According to r²SCAN+rVV10, the body-centered cubic W(111)/Nb(111) interface, coincidence cell 4 has a work of separation of 7.19 J m-2, a shortest distance across the interface of 2.70 Å and a ΔΦ (W relative to Nb) of 0.259 eV.

At the r²SCAN+rVV10 level, the TiAl3(112)/Bi2Ru2O7(100) interface shows a work of separation of 3.44 J m-2 and a shortest distance across the interface of 1.76 Å.

According to r²SCAN+rVV10, the N-terminated Ti3AlN(111) (antiperovskite structure)/K(110) interface has a work of separation of 1.12 J m-2, a metal–substrate work of adhesion W_a (not exceeding 2σ_metal) of 0.265 J m-2, an equilibrium contact angle of 0 degrees and an interface distance d_int of 2.22 Å.

At the r²SCAN+rVV10 level, the ZrN(100)/NbTe4(110) interface shows a work of separation of 1.02 J m-2, a shortest distance across the interface of 2.66 Å and a ΔΦ (ZrN relative to NbTe4) of -1.79 eV.

At the r²SCAN+rVV10 level, the YCu5(10-10)/SnO2(100) interface (remark: this method failed a lab check: work of separation) shows a work of separation of 3.41 J m-2.

At the r²SCAN+rVV10 level, the ZrSi2(010)/AlGaN2(100) [wurtzite (11-20)] interface (remark: this method failed a lab check: work of separation) shows a work of separation of 3.16 J m-2.

According to r²SCAN+rVV10, the ZnO(10−10) (wurtzite structure)/Zn(0001) interface (remark: this method failed a lab check: a work of adhesion's change between two substrates) has a work of separation of 1.13 J m-2, a metal–substrate work of adhesion W_a (not exceeding 2σ_metal) of 1.13 J m-2 and an equilibrium contact angle of 15.3 degrees.

According to r²SCAN+rVV10, the A15 W(100)/Ta2Te3(20-1) interface has a work of separation of 1.66 J m-2, a shortest distance across the interface of 2.63 Å and a ΔΦ (W relative to Ta2Te3) of 0.09 eV.

At the r²SCAN+rVV10 level, P6/mmm TaB2(10-12) on Immm Ti3B4(001) shows a work of separation of 4.77 J m-2, a shortest distance across the interface of 2.41 Å and a ΔΦ (TaB2 relative to Ti3B4) of 0.39 eV.

At the r²SCAN+rVV10 level, the ZrGe(001)/Bi2In4S9(101) interface (remark: this method failed a lab check: work of separation) shows a work of separation of 1.35 J m-2.

At the r²SCAN+rVV10 level, the BaSb2O6(10-12)/Bi4Ge3O12(100) interface shows a work of separation of 1.34 J m-2, a shortest distance across the interface of 1.76 Å and an interfacial dipole shift of 0.06 eV.

According to r²SCAN+rVV10, the SiS2(110)/rhombohedral BaTiO3(11-20) interface has a work of separation of 0.29 J m-2, a shortest distance across the interface of 3.01 Å and an interfacial dipole shift of -0.46 eV.